{"formula": "fcc silver(100) on a defect chalcopyrite zinc indium telluride (100) substrate", "xc": "r2SCAN+rVV10", "shortest film–substrate distance [Å]": 2.73, "interface dipole (ID) [eV]": -0.741}